Calculated properties

1. trigonal CNb2 in No. 164: PBEsol cell volume 41.45 Å³, number of atoms in the cell 3
2. FeCoS2 in Imm2: MACE-MPA-0 (machine-learned potential) unit cell volume 201.0 Å³, number of atoms in the cell 16, volume per atom 12.56 Å³